Computed values

Formula	Space group	Case	Theory	Remark	Result
Rb2NbOCl5	No. 107	-	r2SCAN+rVV10	-	ΔHf -2.16 eV/atom
Ti4AgAl5	No. 123	-	MACE-MPA-0 (machine-learned potential)	-	ΔHf -0.36 eV/atom
Sr2Ca2Bi2Se	No. 139	p-type carriers	HSE06 with spin–orbit coupling	-	maximum PF/τ at 600 K 10 ×10¹⁰ W/(m K² s)
K2InTiBr6	P-1	-	r2SCAN+U+rVV10	-	effective hole mass 18° away from the [101] direction 1.0 m0; effective hole mass 11° away from the [1−1−1] direction 1.7 m0; effective hole mass 24° away from the [11−1] direction 2.4 m0
Ag2In2Se3S	No. 5	-	GW (G0W0@r2SCAN)	-	Z factor at the valence band edge 0.75; quasiparticle residue at the bottom of the conduction band 0.78
Ti3Ta2C4	No. 164	-	the RPA on the bulk modulus (on r2SCAN's orbitals)	-	B0 (RPA) 259 GPa
Ba4ZrTi3O12	No. 166	-	r²SCAN	-	hull distance 25 meV/atom; atomisation energy per atom 6.53 eV/atom; ρ 5.74 g/cc
disulphur dinitride	No. 14	-	HSE06	-	calculated band gap 3.57 eV
V9Mo	No. 12	-	r²SCAN	-	electric field gradient (EFG) Vzz at molybdenum nuclei 3.82 ×10²¹ V/m²; EFG asymmetry parameter η at the Mo site 0.13; Mo NQCC (absolute value) 2.03 MHz; highest nuclear quadrupole resonance frequency of molybdenum 0.607 MHz
anti-Ruddlesden-Popper Ba4Sb2O	-	electrons in the conduction band	r2SCAN with spin–orbit coupling	The undoped crystal's own electrons and holes change the coefficient by 10 μV/K or more up to 10¹⁸ per cm³ at 900 K, and the second set's often at heavier doping and lower temperature too. Those values hang on the gap, and on giving electrons and holes the same relaxation time. r2SCAN usually makes a gap too narrow. HSE06 gives these bands a gap of 0.95 eV	max. power factor/τ (Seebeck magnitude ≥ 100 μV/K, T = 300 K) 2.5 ×10¹⁰ W/(m K² s); max. power factor/τ (Seebeck magnitude ≥ 100 μV/K, T = 600 K) 6.4 ×10¹⁰ W/(m K² s)
fergusonite lutetium orthoniobate	-	Lu vacancy diffusion, ion charge: 3, path: the easiest that leads in all three directions	r2SCAN on a learned potential's paths	-	energy barrier for 3D migration 4.01 eV
LaMg2Sb2	I4/mmm	-	r2SCAN+rVV10	-	volume per atom 26.7 A^3/atom
Sn2Pb3Se2Te3	R3m	-	r²SCAN	doubtful	harmonic average of the effective mass of holes over crystal directions 0.098 m0
Y2NiRh3	No. 194	-	r²SCAN	-	volume per atom 17.1 A^3/atom
HfTaNbMo3	No. 35	on the lattice of TiTaNbMo3	r²SCAN	-	intrinsic resistivity at 300 K 12.7 μΩ cm
Pb2U3Se8	C2/m	-	r2SCAN+rVV10	-	calculated SOC-corrected band gap 0.00 eV
TaIrGa	No. 189	-	r²SCAN	-	electric field gradient (EFG) Vzz at tantalum nuclei 16.7 ×10²¹ V/m²; EFG asymmetry parameter η at the Ta site 0.93; Ta NQCC (absolute value) 1282 MHz; highest nuclear quadrupole resonance frequency of tantalum 249 MHz; electric field gradient (EFG) Vzz at gallium nuclei 6.06 ×10²¹ V/m²; EFG asymmetry parameter η at the Ga site 0.30
Sc2MgAg	No. 123	-	r²SCAN	-	incompressibility 68 GPa
Sr6MnIn(BO3)6	No. 2	-	r2SCAN+U	-	Curie-Weiss temperature θCW -0.75 K
hexagonal WSe2(0001) with a delafossite PtCoO2(0001) overlayer	-	-	r2SCAN+rVV10	-	shortest interatomic distance across the interface 2.41 angstrom; interface dipole (ID) 0.962 eV
Ta2NbIr3	No. 74	-	r²SCAN	-	volume-normalized absorption cross section of a small nanosphere in water (400–700 nm) 8.9 μm²/μm³; volume-normalized absorption cross section of a small nanosphere in water (700–1350 nm) 4.3 μm²/μm³
Y3RhIn5	No. 189	-	r²SCAN	-	ħω_p,a 3.2 eV; Drude plasma energy ħω_p in the c direction 2.8 eV
Fr4CrTe4	No. 121	-	r2SCAN+rVV10	-	electron band mass 4.10 m0
CdSe	R3m	at 300 K	r2SCAN+rVV10	-	cubic-to-harmonic force ratio in percent at classical thermal displacements 25; 4ph percentage of the scattering rate of heat-carrying modes 44; percentage of κ_lat carried by phonon coherences 2
Te3Se4	No. 12	electrons in the conduction band	r2SCAN with spin–orbit coupling	The undoped crystal's own electrons and holes change the coefficient by 10 μV/K or more up to 10²¹ per cm³ at 300 K, up to 10²¹ at 600 K and up to 10²¹ at 900 K, and the second set's often at heavier doping and lower temperature too. Those values, of which some even have their sign reversed, hang on the overlap, and on giving electrons and holes the same relaxation time. r2SCAN can close a real gap. HSE06 gives these bands no gap	thermopower at 600 K for a doping level of 1e+18 cm⁻³ 4 uV/K; thermopower at 600 K for a doping level of 1e+19 cm⁻³ 4 uV/K; thermopower at 600 K for a doping level of 1e+20 cm⁻³ 5 uV/K; thermopower at 600 K for a doping level of 1e+21 cm⁻³ 17 uV/K
SrZn2AsN	No. 63	-	r²SCAN	-	c-axis electron effective mass 0.11 m0; effective electron mass in the a direction 0.23 m0; electron effective mass me* along the b direction 0.83 m0
Cs2HgSiF6	Fm-3m	-	r²SCAN	-	minimum Si–F interatomic distance 1.70 angstrom; minimum Hg–F interatomic distance 2.98 angstrom; minimum Cs–F interatomic distance 3.37 angstrom
chalcopyrite CuBSe2	-	Se-site F	r2SCAN with HSE06 band edges	-	emission FWHM at 300 K for hole capture in charge state 0 0.38 eV
C8H14F2O5	P-1	-	r2SCAN+rVV10	-	hull distance 234 meV/atom; atomisation energy per atom 4.40 eV/atom; ρ 1.58 g/cc
Zr4CuGa3	No. 25	-	r²SCAN	-	interband ε2 at 3 eV 11; interband ε2 at 5 eV 7.8
KHI2	Pnnm	-	r2SCANh	-	calculated direct gap Eg^dir 5.17 eV; calculated SOC-corrected band gap 4.91 eV; ρ 2.97 g/cc; energy relative to competing phases 24 meV/atom
rock salt indium monoarsenide	-	-	r2SCAN+D3(BJ)	-	density of states within about 0.2 eV of the Fermi energy 0.540 states/eV per atom; Fermi-surface average of vF 8.087 10⁵ m/s